First-principles data

hexagonal MnHf6P2 (P-62m)
functional: r2SCAN
net moment: 0.00 μB/atom

gillespite (FeBaSi4O10)
functional: B3LYP
remark: in its own antiferromagnetic order
net moment: 0.00 μB/atom